First-principles data

We ran r²SCAN on Ti2TcZn (Fm-3m) and found that its cell volume is 240.2 Å³ and its number of formula units Z is 4.
When Zr<sub>3</sub>Al<sub>3</sub>C<sub>5</sub> (P6<sub>3</sub>/mmc, no. 194) is calculated with r²SCAN, the cell volume V is 268.2 Å³ and the number of atoms in the cell is 22.
We ran r2SCAN+rVV10 on Al(SO<sub>4</sub>)(OH)·3H<sub>2</sub>O (P-1, no. 2) and found that its cell volume (34 atoms) is 289.0 Å³ and its volume per atom is 8.500 Å³.
We ran r²SCAN on GaSnO<sub>2</sub> (R-3m, no. 166) and found that its cell volume (hexagonal axes) is 159.1 Å³ and its number of formula units Z is 3.
We ran GFN1-xTB (tight binding) on InGa2AlP4 (Pm) and found that its conventional cell volume is 183.2 Å³, its number of formula units Z is 1 and its volume per atom is 22.90 Å³.
We ran optB88-vdW on Ti<sub>2</sub>WC<sub>2</sub> (Cm, no. 8) and found that its conventional cell volume is 116.8 Å³ and its number of atoms in the cell is 10.
When PtNiAl<sub>2</sub> (Fm-3m, no. 225) is calculated with EAM (force field), the volume of the unit cell is 220.2 Å³ and the number of formula units Z is 4.
We ran PBEsol on NiAgB<sub>2</sub>Cl<sub>8</sub> (P-3m1, no. 164) and found that its volume of the conventional unit cell is 253.5 Å³, its number of formula units Z is 1 and its volume per atom is 21.13 Å³.
When Cs<sub>2</sub>NaP (R3m, no. 160) is calculated with r2SCAN+rVV10, the cell volume V (hexagonal axes, 12 atoms) is 462.1 Å³.
When VP (I4<sub>1</sub>md, no. 109) is calculated with r²SCAN, the cell volume (8 atoms) is 105.4 Å³.
We ran PBEsol on BeZnTe<sub>2</sub> (Cm, no. 8) and found that its unit cell volume (Z = 4) is 397.0 Å³.
When Ba2SrGe6 (Immm) is calculated with PBEsol, the unit cell volume (18 atoms) is 526.0 Å³ and the volume per atom is 29.22 Å³.
We ran r2SCAN+U on MnMo<sub>2</sub>O<sub>6</sub> (Pnnm, no. 58) and found that its unit-cell volume is 205.9 Å³ and its number of formula units Z is 2.
We ran r2SCANh on YHS (P6<sub>3</sub>/mmc, no. 194) and found that its cell volume V is 90.84 Å³, its number of formula units Z is 2 and its volume per atom is 15.14 Å³.
When Li<sub>3</sub>Al<sub>5</sub>Te<sub>8</sub> (P1, no. 1) is calculated with r2SCAN+rVV10, the cell volume V is 473.1 Å³ and the number of atoms in the cell is 16.
We ran r²SCAN on Li<sub>2</sub>Cu<sub>3</sub>Ni<sub>3</sub> (Fmmm, no. 69) and found that its unit-cell volume is 349.9 Å³, its number of atoms in the cell is 32 and its volume per atom is 10.94 Å³.
We ran r2SCAN+rVV10 on CsLa<sub>2</sub>CuSe<sub>4</sub> (Cmcm, no. 63) and found that its volume of the unit cell (32 atoms) is 957.4 Å³.
When Ag<sub>2</sub>SrCaMg<sub>2</sub>Si<sub>2</sub>N<sub>6</sub> (C2, no. 5) is calculated with MACE-MPA-0+D3(BJ) (machine-learned potential), the unit cell volume is 353.8 Å³ and the number of formula units Z is 2.
We ran r2SCAN+D3(BJ)-ATM+SOC on ZrTeHBr (R3m, no. 160) and found that its cell volume (hexagonal axes) is 255.6 Å³, its number of formula units Z is 3 and its volume per atom is 21.30 Å³.
We ran PBEsol on AgCdInS3 (Cm) and found that its unit-cell volume (12 atoms) is 290.1 Å³.
When SnC (C2/m, no. 12) is calculated with PET-OMat-S (machine-learned potential), the unit cell volume (Z = 4) is 136.0 Å³.
We ran vdW-DF2 on HfAu<sub>2</sub>Al (P6<sub>3</sub>/mmc, no. 194) and found that its volume of the unit cell (Z = 2) is 160.8 Å³ and its volume per atom is 20.10 Å³.
We ran HISS on Y<sub>4</sub>SnSiS<sub>2</sub> (I-4m2, no. 119) and found that its volume of the unit cell is 393.1 Å³ and its number of formula units Z is 2.
We ran SevenNet-0 (machine-learned potential) on CaHfO2F2 (R3m) and found that its cell volume (hexagonal axes, Z = 3) is 224.5 Å³.